First-principles data

hybrid DFT (HSE06) predicts that Si migration by the interstitial mechanism in SrTiO3 [I4/mcm] (tetragonal, charge +4) has a migration barrier (in all three dimensions) of 1.47 eV. DFT (r2SCAN) gives S_{i} diffusion in SiO2 (α-quartz, doubly negative) (remark: this method missed its lab check) a migration barrier (along [0 0 1]) of 0.46 eV. r²SCAN on a learned potential's paths gives Se migration by the interstitial mechanism in CoTa8Se8 [Pnma] (path: the easiest) a migration barrier of 0.45 eV. hybrid DFT (HSE06) gives Fe_{i} diffusion in SiC [P6_3mc] (4H, doubly positive) (remark: At the highest saddle the closed shell isn't the lowest electronic state; If the spin changes on the way, to 4 unpaired electrons, the barrier in r2SCAN could be as low as 2.48 eV; If the spin changes on the way, to 4 unpaired electrons, the barrier in HSE06 could be as low as 2.27 eV; If the spin changes on the way, to 2 unpaired electrons, the barrier in r2SCAN in the smaller cell could be as low as 2.63 eV) a migration barrier (within the (0 0 1) plane) of 3.42 eV. hybrid DFT (HSE06) predicts that Mn migration by the interstitial mechanism in HfSiO4 [I41/amd] (zircon-type, charge +3, unpaired electrons: 4) has a migration barrier (along [0 0 1]) of 0.76 eV. hybrid DFT (HSE06) predicts that Pd_{i} diffusion in GaN (doubly positive, unpaired electrons: 2) (remark: If the spin changes on the way, to 0 unpaired electrons, the barrier in r2SCAN could be as low as 0.41 eV; If the spin changes on the way, to 0 unpaired electrons, the barrier in HSE06 could be as low as 0.44 eV; this method missed its lab check) has a migration barrier (within the (0 0 1) plane) of 0.63 eV. hybrid DFT (HSE06) predicts that Ag migration by the interstitial mechanism in InGaAs2 (ordered zinc-blende, charge +1) has a migration barrier (in all three dimensions) of 0.37 eV. RPA+ on r²SCAN's orbitals predicts that B_{i} diffusion in Si3N4 (β-phase, singly negative) (remark: this method missed its lab check) has a migration barrier (along [0 0 1]) of 0.96 eV.